r²SCAN+rVV10 gives CaIn2SnBi2 (Pmc21) a D(E_F) with spin-orbit interaction of 0.42 per eV per atom.